Simulation summary

compound & space group & system & functional & remark & result \\
\hline
SrIrGe2 & R-3m & +1.5% biaxial strain in the (0001) plane & HSE12s & - & minimum optical phonon frequency ω$_{min}$ at the Γ point (imaginary modes negative) 33.08 cm-1 \\
MnK$_2$P$_2$O$_7$ & P2$_1$/c & - & r²SCAN+U & - & elastic constant C$_{11}$ 129 GPa; elastic constant C$_{12}$ 49.7 GPa; elastic constant C$_{13}$ 32.1 GPa; elastic constant C$_{22}$ 112 GPa; elastic constant C$_{23}$ 22.3 GPa; elastic constant C$_{33}$ 110 GPa \\
Mg$_{14}$CaSi & Amm2 & - & r2SCAN & - & real permittivity ε′ at 633 nm -28; imaginary dielectric function ε$_2$(633 nm) 14 \\
TmSCl & Pmmn & - & r²SCAN+rVV10 & - & abs(C$_Q$) for Cl 7.70 MHz; highest nuclear quadrupole resonance frequency of chlorine 4.10 MHz \\
In$_2$AsP & P$\bar{4}$m2 & - & r²SCAN+rVV10 and r²SCAN & signs depend on the cell's orientation & piezoelectric charge coefficient d15 -0.6 pC/N; piezoelectric charge coefficient d31 -0.3 pC/N \\
AgPdHf$_2$ & Fm$\bar{3}$m & - & r2SCAN & - & minimum optical phonon frequency ω$_{min}$ at the Γ point (imaginary modes negative) 56.24 cm-1 \\
SrCa3O4 & Pm-3m & - & r²SCAN shifted to the HSE06 gap & - & direct optical absorption onset E$_{onset}$ at 10 μm⁻¹ 5.73 eV; coefficient of direct absorption for 589 nm light 0.00 per μm; ideal solar cell efficiency for a 0.5 μm thick absorber with direct absorption only 0.0 % \\
amorphous tantalum silicon yttrium titanium oxynitride (Ta$_{0.41}$Si$_{0.36}$Y$_{0.13}$Ti$_{0.1}$O$_{1.278}$N$_{0.574}$) & - & - & r2SCAN & a learned potential made the glass & formation energy -2.406 eV per atom \\
Nb5Pd & Cmmm & - & r2SCAN & - & bare intraband plasma frequency ħω_p 5.19 eV; lowest unscreened intraband plasma energy over electric-field directions 5.04 eV; energy of the lowest plasmon mode 12.86 eV; −Re(ε)/Im(ε) at a wavelength of 633 nm 0.52; opaque-surface solar absorptance α$_{sol}$ 30 %; visible transmittance T$_{vis}$ at a film thickness of 10 nm 17 % \\
GaPtNb$_2$ & P4/mmm & - & r2SCAN & - & V/N 16.3 A^3/atom \\
GaPtCuO$_4$ & Imma & holes & HSE06 + SOC & - & thermopower S with 1e+18 carriers/cm³ at 600 K 816 uV/K; thermopower S with 1e+19 carriers/cm³ at 600 K 618 uV/K; thermopower S with 1e+20 carriers/cm³ at 600 K 421 uV/K; thermopower S with 1e+21 carriers/cm³ at 600 K 231 uV/K \\
ZnMnS$_2$ & P$\bar{4}$m2 & same cell size and shape as MnZnSe$_2$ & rVV10 & - & highest Gamma-point phonon wavenumber of the calculated cell 275.5 cm-1; maximum spin magnetic moment on a single atom 4.007 Bohr magnetons \\